Computed values

When Ga5As3Te3 in Pmm2, orthorhombic is calculated with DFT-HSE06, the volume of the conventional unit cell is 293.0 Å³, the number of formula units Z is 1 and the volume per atom is 26.64 Å³.
When TiNbO4 in I-4m2, tetragonal is calculated with MACE-MPA-0 (machine-learned potential), the volume of the conventional unit cell is 150.1 Å³ and the number of atoms in the cell is 12.
We ran DFT-r2SCAN on NbRh2Zn in Fm-3m, cubic and found that its volume of the conventional unit cell is 234.2 Å³, its number of atoms in the cell is 16 and its volume per atom is 14.64 Å³.
We ran DFT-r2SCAN on InTaO3 in C2/m, monoclinic and found that its volume of the conventional unit cell (40 atoms) is 680.0 Å³ and its volume per atom is 17.00 Å³.
We ran LAK on B82-Zr2Al and found that its volume of the conventional unit cell (Z = 2) is 128.0 Å³.
We ran DFT-PBEsol on HfMoN2 in P4/mmm, tetragonal and found that its volume of the conventional unit cell (Z = 1) is 42.47 Å³ and its volume per atom is 10.62 Å³.
We ran DFT-PBEsol on SrMg2Sb2 in P-3m1, trigonal and found that its volume of the conventional unit cell is 148.5 Å³ and its number of atoms in the cell is 5.
When NaCaSbTe3 in Cm, monoclinic is calculated with r2SCAN+rVV10, the volume of the conventional unit cell (Z = 2) is 382.2 Å³.
When gold (Au) in Cmcm, orthorhombic is calculated with EAM (force field) (remark: doubtful), the volume of the conventional unit cell (4 atoms) is 67.29 Å³.
We ran MS-B86bl on CsCl-type LiPd in Pm-3m, cubic and found that its volume of the conventional unit cell is 26.26 Å³, its number of atoms in the cell is 2 and its volume per atom is 13.13 Å³.
When Cd(NO3)(OH)·H2O in Pbca, orthorhombic is calculated with HSE06+D3, the volume of the conventional unit cell (80 atoms) is 840.0 Å³.
When HfTiZrNbO8 in P2, monoclinic is calculated with DFT (LDA), the volume of the conventional unit cell is 154.2 Å³ and the number of atoms in the cell is 12.
We ran PET-OMAD-S (machine-learned potential) on HfZrCN in P3m1, trigonal and found that its volume of the conventional unit cell (4 atoms) is 49.71 Å³.
When cubic silicon hexaboride is calculated with HSEsol, the volume of the conventional unit cell (Z = 1) is 68.95 Å³.
When GeSi2O6 in Fdd2, orthorhombic is calculated with DFT-PBE, the volume of the conventional unit cell is 1134 Å³ and the number of atoms in the cell is 72.
We ran N12 on Ti2CO in R3m, rhombohedral and found that its volume of the conventional unit cell (hexagonal axes, 12 atoms) is 116.2 Å³ and its volume per atom is 9.683 Å³.